At the AM05 level, ordered ZnSe0.5Te0.5 (P-4m2, no. 115) shows a unit cell volume (4 atoms) of 101.0 Å³. According to r2SCAN+rVV10, rubidium silanide (RbSiH3) (P2_1/m, no. 11) has a unit cell volume of 176.0 Å³ and a number of formula units Z of 2.